DFT results

Task: estimate the r2SCAN+rVV10 shifted to the HSE06 gap result for C26H32N2NiO2S4 [P-1].
Answer: onset of direct absorption at 1 per μm 3.33 eV, calculated onset above band gap 0.01 eV, onset of direct absorption at 10 per μm 3.97 eV, direct absorption at 589 nm 0.00 per μm and efficiency of an ideal solar cell 0.5 μm thick by direct absorption 1.6 %

Q: What does r2SCAN+rVV10 shifted to the HSE06 gap give for C₁₀H₁₄N₄O₄S [Fdd2]?
A: The onset of direct absorption at 1 per μm is 4.08 eV, the calculated onset above band gap is 0.01 eV, the onset of direct absorption at 10 per μm is 4.15 eV, the direct absorption at 589 nm is 0.00 per μm and the efficiency of an ideal solar cell 0.5 μm thick by direct absorption is 0.0 %.

Task: estimate the r2SCAN+rVV10 shifted to the HSE06 gap result for RbGdMnS₃ [Cmcm].
Answer: onset of direct absorption at 1 per μm 3.31 eV, calculated onset above band gap 0.25 eV, onset of direct absorption at 10 per μm 3.75 eV, direct absorption at 589 nm 0.00 per μm and efficiency of an ideal solar cell 0.5 μm thick by direct absorption 2.2 %

Q: What does r2SCAN+U shifted to the HSE06 gap give for BaCaFeF7 [P21/c]?
A: The onset of direct absorption at 1 per μm is 5.55 eV, the calculated onset above band gap is 0.30 eV, the onset of direct absorption at 10 per μm is 6.46 eV, the direct absorption at 589 nm is 0.00 per μm and the efficiency of an ideal solar cell 0.5 μm thick by direct absorption is 0.0 %.

Q: What does r2SCAN+U shifted to the HSE06 gap give for CoWO₃F₂ [Cmcm]?
A: The onset of direct absorption at 1 per μm is 4.01 eV, the calculated onset above band gap is 0.05 eV, the onset of direct absorption at 10 per μm is 4.62 eV, the direct absorption at 589 nm is 0.00 per μm and the efficiency of an ideal solar cell 0.5 μm thick by direct absorption is 0.0 %.

Q: What does r2SCAN shifted to the HSE06 gap give for HfZrO4 [I41md]?
A: The onset of direct absorption at 1 per μm is 5.98 eV, the calculated onset above band gap is 0.54 eV, the onset of direct absorption at 10 per μm is 6.25 eV, the direct absorption at 589 nm is 0.00 per μm and the efficiency of an ideal solar cell 0.5 μm thick by direct absorption is 0.0 %.

Task: estimate the r2SCAN+U shifted to the HSE06 gap result for MnSc₂TiO₆ [R3].
Answer: onset of direct absorption at 1 per μm 3.71 eV, calculated onset above band gap 0.00 eV, onset of direct absorption at 10 per μm 3.82 eV, direct absorption at 589 nm 0.00 per μm and efficiency of an ideal solar cell 0.5 μm thick by direct absorption 0.5 %

Task: estimate the r2SCAN+rVV10 shifted to the HSE06 gap result for Sr(PF₆)₂ (strontium hexafluorophosphate) [P4̄m2].
Answer: onset of direct absorption at 1 per μm 11.17 eV, calculated onset above band gap 0.97 eV, onset of direct absorption at 10 per μm 11.50 eV, direct absorption at 589 nm 0.00 per μm and efficiency of an ideal solar cell 0.5 μm thick by direct absorption 0.0 %

Task: estimate the r2SCAN shifted to the HSE06 gap result for CoIn₂IO₈ [Cmmm].
Answer: onset of direct absorption at 1 per μm 3.44 eV, calculated onset above band gap 0.69 eV, onset of direct absorption at 10 per μm 3.72 eV, direct absorption at 589 nm 0.00 per μm and efficiency of an ideal solar cell 0.5 μm thick by direct absorption 2.5 %

Q: What does r2SCAN shifted to the HSE06 gap + spin-orbit coupling give for Bi₂ZnTiO₆ (bismuth zinc titanate) [Amm2]?
A: The onset of direct absorption at 1 per μm is 3.87 eV, the calculated onset above band gap is 0.27 eV, the onset of direct absorption at 10 per μm is 4.38 eV, the direct absorption at 589 nm is 0.00 per μm and the efficiency of an ideal solar cell 0.5 μm thick by direct absorption is 0.1 %.

Q: What does r2SCAN+rVV10 shifted to the HSE06 gap give for C20H22N4O6 [P-1]?
A: The onset of direct absorption at 1 per μm is 3.36 eV, the calculated onset above band gap is 0.07 eV, the onset of direct absorption at 10 per μm is 3.38 eV, the direct absorption at 589 nm is 0.00 per μm and the efficiency of an ideal solar cell 0.5 μm thick by direct absorption is 1.9 %.

Q: What does r2SCAN+rVV10 shifted to the HSE06 gap give for C27H33N3O5 [P1]?
A: The onset of direct absorption at 1 per μm is 3.83 eV, the calculated onset above band gap is 0.00 eV, the onset of direct absorption at 10 per μm is 3.83 eV, the direct absorption at 589 nm is 0.00 per μm and the efficiency of an ideal solar cell 0.5 μm thick by direct absorption is 0.2 %.

Q: What does r2SCAN shifted to the HSE06 gap give for KLiGeO₃ [Cmcm]?
A: The onset of direct absorption at 1 per μm is 5.60 eV, the calculated onset above band gap is 0.23 eV, the onset of direct absorption at 10 per μm is 6.58 eV, the direct absorption at 589 nm is 0.00 per μm and the efficiency of an ideal solar cell 0.5 μm thick by direct absorption is 0.0 %.

Task: estimate the r2SCAN+rVV10 shifted to the HSE06 gap result for (H₅O₂)₂(SeO₄) [P4̄2₁c].
Answer: onset of direct absorption at 1 per μm 7.41 eV, calculated onset above band gap 0.91 eV, onset of direct absorption at 10 per μm 7.66 eV, direct absorption at 589 nm 0.00 per μm and efficiency of an ideal solar cell 0.5 μm thick by direct absorption 0.0 %

Task: estimate the r2SCAN shifted to the HSE06 gap result for Li₂Ta₄O₁₁ [R3̄c].
Answer: onset of direct absorption at 1 per μm 5.22 eV, calculated onset above band gap 0.20 eV, onset of direct absorption at 10 per μm 5.35 eV, direct absorption at 589 nm 0.00 per μm and efficiency of an ideal solar cell 0.5 μm thick by direct absorption 0.0 %

Task: estimate the r2SCAN shifted to the HSE06 gap result for KTlTiF₆ [P312].
Answer: onset of direct absorption at 1 per μm 5.41 eV, calculated onset above band gap 0.14 eV, onset of direct absorption at 10 per μm 5.60 eV, direct absorption at 589 nm 0.00 per μm and efficiency of an ideal solar cell 0.5 μm thick by direct absorption 0.0 %

Q: What does r2SCAN shifted to the HSE06 gap give for RbV₂O₆H [C2/c]?
A: The onset of direct absorption at 1 per μm is 4.82 eV, the calculated onset above band gap is 0.05 eV, the onset of direct absorption at 10 per μm is 5.04 eV, the direct absorption at 589 nm is 0.00 per μm and the efficiency of an ideal solar cell 0.5 μm thick by direct absorption is 0.0 %.

Q: What does r2SCAN shifted to the HSE06 gap give for KNdP₄O₁₂ (potassium neodymium tetraphosphate) [C2/c] (remark: 4f levels left out)?
A: The onset of direct absorption at 1 per μm is 7.96 eV, the calculated onset above band gap is 0.54 eV, the onset of direct absorption at 10 per μm is 8.64 eV, the direct absorption at 589 nm is 0.00 per μm and the efficiency of an ideal solar cell 0.5 μm thick by direct absorption is 0.0 %.

Q: What does r2SCAN+rVV10 shifted to the HSE06 gap give for TlSrPO4 [P21/m]?
A: The onset of direct absorption at 1 per μm is 5.50 eV, the calculated onset above band gap is 0.02 eV, the onset of direct absorption at 10 per μm is 5.74 eV, the direct absorption at 589 nm is 0.00 per μm and the efficiency of an ideal solar cell 0.5 μm thick by direct absorption is 0.0 %.

Task: estimate the r2SCAN+rVV10 shifted to the HSE06 gap result for C₁₆H₁₃NO₂ [P1̄].
Answer: onset of direct absorption at 1 per μm 4.55 eV, calculated onset above band gap 0.17 eV, onset of direct absorption at 10 per μm 4.65 eV, direct absorption at 589 nm 0.00 per μm and efficiency of an ideal solar cell 0.5 μm thick by direct absorption 0.0 %

Task: estimate the r2SCAN+U shifted to the HSE06 gap result for Ba₂La₃Cr₃Ti₂O₁₅ [Cmmm].
Answer: onset of direct absorption at 1 per μm 2.96 eV, calculated onset above band gap 0.07 eV, onset of direct absorption at 10 per μm 3.58 eV, direct absorption at 589 nm 0.00 per μm and efficiency of an ideal solar cell 0.5 μm thick by direct absorption 4.5 %

Task: estimate the r2SCAN shifted to the HSE06 gap result for Li₂GdScF₈ [I4̄].
Answer: onset of direct absorption at 1 per μm 9.06 eV, calculated onset above band gap 0.23 eV, onset of direct absorption at 10 per μm 9.20 eV, direct absorption at 589 nm 0.00 per μm and efficiency of an ideal solar cell 0.5 μm thick by direct absorption 0.0 %

Q: What does r2SCAN shifted to the HSE06 gap give for Cs(H₂SeO₃)(HSeO₃) [P1]?
A: The onset of direct absorption at 1 per μm is 5.77 eV, the calculated onset above band gap is 0.05 eV, the onset of direct absorption at 10 per μm is 6.17 eV, the direct absorption at 589 nm is 0.00 per μm and the efficiency of an ideal solar cell 0.5 μm thick by direct absorption is 0.0 %.

Task: estimate the r2SCAN+rVV10 shifted to the HSE06 gap result for Ba₂H₂Se [P3̄m1].
Answer: onset of direct absorption at 1 per μm 3.30 eV, calculated onset above band gap 0.40 eV, onset of direct absorption at 10 per μm 3.66 eV, direct absorption at 589 nm 0.00 per μm and efficiency of an ideal solar cell 0.5 μm thick by direct absorption 1.9 %

Task: estimate the r2SCAN shifted to the HSE06 gap result for KNd(SO4)2 [P21/c] (remark: 4f levels left out).
Answer: onset of direct absorption at 1 per μm 7.55 eV, calculated onset above band gap 0.05 eV, onset of direct absorption at 10 per μm 7.95 eV, direct absorption at 589 nm 0.00 per μm and efficiency of an ideal solar cell 0.5 μm thick by direct absorption 0.0 %

Task: estimate the r2SCAN+rVV10 shifted to the HSE06 gap result for PdSeO₃ (palladium selenite) [P2₁/m].
Answer: onset of direct absorption at 1 per μm 3.37 eV, calculated onset above band gap 0.52 eV, onset of direct absorption at 10 per μm 3.58 eV, direct absorption at 589 nm 0.00 per μm and efficiency of an ideal solar cell 0.5 μm thick by direct absorption 1.7 %

Task: estimate the r2SCAN+rVV10 shifted to the HSE06 gap result for Cs₂K₃TlCl₆ [C2/m].
Answer: onset of direct absorption at 1 per μm 5.29 eV, calculated onset above band gap 0.07 eV, onset of direct absorption at 10 per μm 5.50 eV, direct absorption at 589 nm 0.00 per μm and efficiency of an ideal solar cell 0.5 μm thick by direct absorption 0.0 %

Task: estimate the r2SCAN+U shifted to the HSE06 gap result for Ca₂VO₃ [Immm].
Answer: onset of direct absorption at 1 per μm 4.07 eV, calculated onset above band gap 0.47 eV, onset of direct absorption at 10 per μm 4.23 eV, direct absorption at 589 nm 0.00 per μm and efficiency of an ideal solar cell 0.5 μm thick by direct absorption 0.0 %

Q: What does r2SCAN shifted to the HSE06 gap + spin-orbit coupling give for Pb₅(AsO₄)₃Cl [P6₃/m]?
A: The onset of direct absorption at 1 per μm is 4.29 eV, the calculated onset above band gap is 0.31 eV, the onset of direct absorption at 10 per μm is 4.57 eV, the direct absorption at 589 nm is 0.00 per μm and the efficiency of an ideal solar cell 0.5 μm thick by direct absorption is 0.0 %.

Task: estimate the r2SCAN+U shifted to the HSE06 gap result for Sr₂Mn(PO₄)(P₂O₇) [P2₁/c].
Answer: onset of direct absorption at 1 per μm 3.50 eV, calculated onset above band gap 0.52 eV, onset of direct absorption at 10 per μm 4.24 eV, direct absorption at 589 nm 0.00 per μm and efficiency of an ideal solar cell 0.5 μm thick by direct absorption 1.8 %

Q: What does r2SCAN shifted to the HSE06 gap give for CdTiTeO6 [P-31c]?
A: The onset of direct absorption at 1 per μm is 4.49 eV, the calculated onset above band gap is 0.53 eV, the onset of direct absorption at 10 per μm is 4.97 eV, the direct absorption at 589 nm is 0.00 per μm and the efficiency of an ideal solar cell 0.5 μm thick by direct absorption is 0.0 %.

Q: What does r2SCAN+rVV10 shifted to the HSE06 gap give for Cs2HoLuS4 [P-3m1] (remark: 4f levels left out)?
A: The onset of direct absorption at 1 per μm is 3.81 eV, the calculated onset above band gap is 0.77 eV, the onset of direct absorption at 10 per μm is 3.95 eV, the direct absorption at 589 nm is 0.00 per μm and the efficiency of an ideal solar cell 0.5 μm thick by direct absorption is 0.2 %.